First-principles data

Task: estimate the r2SCAN result for LaAu<sub>2</sub>Sn<sub>2</sub> (space group I4/mmm).
Answer: real part ε<sub>1</sub> of the complex permittivity for 633 nm light -1.5 and absorptive part ε<sub>2</sub> of the complex permittivity for 633 nm light 21